Simulation summary

| Crystal | Symmetry | Case | Method | Remark | Result |
|---|---|---|---|---|---|
| trigonal K2GeF6 | - | (0001) surface, K termination above 3 F | r²SCAN | - | surface energy 0.2 J/m2 |
| CeIrGe3 | I4mm | - | r²SCAN | - | elastic constant (C11) 197 GPa; elastic constant (C12) 58.8 GPa; elastic constant (C13) 75.4 GPa; elastic constant (C33) 187 GPa; elastic constant (C44) 43.1 GPa; elastic constant (C66) 53.2 GPa |
| B2 CoAl | Pm-3m | ε_biax = +3% in the (111) plane, all other strains zero | EAM (force field) | - | energy relative to the unstrained cell 18.50 meV/atom; mean in-plane stress, positive in tension 6.171 GPa |
| MgBe2Te3 | Cc | 300 K | r2SCAN+rVV10 | - | frequency below which heat is carried (50%) 47 cm-1; frequency below which heat is carried (90%) 105 cm-1 |
| BiMg2O2(PO4) | Pnma | nitrogen substituting for oxygen, crystallographic site 4c, frac. coords. [0.26, 0.25, 0.31] | r2SCAN with HSE06 band edges | - | zero phonon line (electron capture at charge 0) 2.77 eV; relaxation energy (electron capture at charge 0) 1.39 eV; mean phonon energy (electron capture at charge 0) 70 meV; lower bound on the Huang Rhys factor (electron capture at charge 0) 19.9; classical barrier to nonradiative capture (electron capture at charge 0) 0.35 eV; emission peak if radiative (electron capture at charge 0) 1.39 eV |
| PbGe6Si | P3m1 | - | GGA-PBEsol | - | lowest optical phonon at the zone centre (negative if imaginary) 30.67 cm⁻¹ |
| Ca3Mg2Se5 | I-4 | - | r2SCAN+rVV10 | - | calculated band gap 2.7 eV |
| MoI3 | P6_3/mcm | - | r2SCAN+U+rVV10 | - | field gradient Vzz (Mo) -0.57 ×10²¹ V/m²; field gradient's asymmetry (Mo) 0.01; quadrupole coupling size (Mo) 0.301 MHz; highest NQR line (Mo) 0.090 MHz; field gradient Vzz (I) -43.3 ×10²¹ V/m²; field gradient's asymmetry (I) 0.27 |
| Pd2AgAl | P4/mmm | - | GGA-PBEsol | - | formation energy -0.6 eV/atom |
| Li5AtCl4 | P3m1 | - | r²SCAN | - | mean Bader basin volume (Li) 3.9 Å³; mean Bader basin volume (At) 55.6 Å³; mean Bader basin volume (Cl) 39.2 Å³ |
| Y2PdPtGa4 | Amm2 | - | r²SCAN | - | shear modulus 57.9 GPa; Young's modulus 148 GPa; Poisson ratio 0.28; density 8.60 g/cm³; hydrostatic bulk modulus 111 GPa; universal anisotropy index 0.53 |
| Ba3Ge2O7 | I4/mmm | - | r²SCAN | - | bulk modulus 121 GPa |
| amorphous La2Si2O7 | - | interstitial F, mean over sites, Fermi level at the valence band's top, against F2 molecules | HSE | this method failed its lab check; a learned potential made the glass | formation energy (charge -1) -0.55 eV |
| Ca2SnI6 | P-31m | 300 K | r2SCAN+rVV10 | - | median speed (heat carriers along the best direction) 1.0 km/s; median lifetime (heat carriers along the best direction) 10 ps |
| C6H8N4O2 | P21/c | - | r2SCAN+rVV10 shifted to the HSE06 gap | - | onset of direct absorption at 10 per μm 1.32 eV; efficiency of an ideal solar cell 0.5 μm thick by direct absorption 31.4 % |
| Au(111) deposited on ZnCN2(110) | - | - | r2SCAN+rVV10 | - | shortest distance across 2.31 Å; interface dipole -0.50 eV |